Simulation summary

formula; symmetry; method; magnetic moment [μB per atom]
Ta4Si3O16; I-43m; r²SCAN; 0.00
alpha-PbO2-type GeO2; Pbcn; r²SCAN+rVV10; 0.00
Hf2Zr6C3; R-3m, rhombohedral; r²SCAN; 0.00
HfMoO4; I41md, tetragonal; r²SCAN; 0.33